Simulation summary

DFT (r2SCAN) gives Ga2GeMgN4 (I-42m, No. 121) an elongation of the crystal's equilibrium form of 1.01, a flatness of the minimum-surface-energy crystal shape of 1, a Wulff area fraction of the main facet family of 63 %, an area-weighted mean surface energy from the Wulff construction of 2.02 J/m2, a formation energy E_f of 5 nm NPs of -0.465 eV/atom and an equilibrium crystal shape (ECS) sphericity Ψ of 0.91.